Computed values

DFT-PBEsol run on Zr2MnB4 (Immm) (remark: another spin order may be lower) finished: total magnetic moment = 1.60 μB per formula unit
r2SCAN+U run on Pb2Fe2O5 (Fdd2) finished: total magnetic moment = 0.00 μB per formula unit